- orthorhombic Ga3NiMg2 (Cmcm): r²SCAN nearest neighbours (Ni–Ga) 2.47 Å, nearest neighbours (Mg–Ga) 2.85 Å
- hexagonal Ni12Mg2Si7 (P-6): r²SCAN nearest neighbours (Ni–Si) 2.21 Å, nearest neighbours (Mg–Si) 2.81 Å
- hexagonal Zn4Mg5 (P63/mcm): r²SCAN nearest neighbours (Mg–Zn) 2.74 Å, nearest neighbours (Mg–Mg) 2.86 Å
- tetragonal Ti2SrBaOSe2F2 (I4mm): r²SCAN nearest neighbours (Ti–O) 2.08 Å, nearest neighbours (Sr–F) 2.49 Å, nearest neighbours (Ba–F) 2.63 Å, nearest neighbours (Ti–Se) 2.74 Å
- MgRh5 (Cm): r²SCAN nearest neighbours (Mg–Rh) 2.62 Å, nearest neighbours (Rh–Rh) 2.62 Å
- tetragonal Ni14WTi (P4/mmm): r²SCAN nearest neighbours (Ni–Ni) 2.47 Å, nearest neighbours (Ti–Ni) 2.50 Å, nearest neighbours (W–Ni) 2.50 Å
- tetragonal Ga3In4ZnSr2 (P-4m2): r²SCAN nearest neighbours (In–Ga) 2.66 Å, nearest neighbours (Zn–In) 2.75 Å, nearest neighbours (Sr–In) 3.52 Å
- triclinic hafnium diphosphate (P-1): r²SCAN nearest neighbours (P–O) 1.51 Å, nearest neighbours (Hf–O) 2.05 Å
- orthorhombic MgBiF5 (Immm): r²SCAN nearest neighbours (Mg–F) 1.95 Å, nearest neighbours (Bi–F) 2.19 Å
- orthorhombic Co6Ge2Si (Amm2): r²SCAN nearest neighbours (Co–Si) 2.29 Å, nearest neighbours (Co–Ge) 2.38 Å, nearest neighbours (Co–Co) 2.48 Å
- rhombohedral PbLi2GeCl6 (R3): r²SCAN+rVV10 nearest neighbours (Li–Cl) 2.40 Å, nearest neighbours (Ge–Cl) 2.46 Å, nearest neighbours (Pb–Cl) 2.77 Å
- tetragonal Sn3GaMg2 (P4/mmm): r²SCAN nearest neighbours (Sn–Sn) 3.07 Å, nearest neighbours (Ga–Sn) 3.11 Å, nearest neighbours (Mg–Ga) 3.13 Å, nearest neighbours (Mg–Sn) 3.14 Å
- WMoTe3Se (P3m1): r²SCAN+rVV10 nearest neighbours (W–Se) 2.57 Å, nearest neighbours (Mo–Te) 2.71 Å, nearest neighbours (W–Te) 2.71 Å
- monoclinic Ga2Pt2Pd (C2/m): r²SCAN nearest neighbours (Pt–Ga) 2.51 Å, nearest neighbours (Pd–Ga) 2.68 Å
- triclinic C26H16N2S2 (P-1): r²SCAN+rVV10 nearest neighbours (C–H) 1.08 Å, nearest neighbours (C–N) 1.31 Å, nearest neighbours (C–C) 1.37 Å, nearest neighbours (C–S) 1.73 Å
- tetragonal Tl2Pd (I4/mcm): r²SCAN nearest neighbours (Pd–Tl) 2.92 Å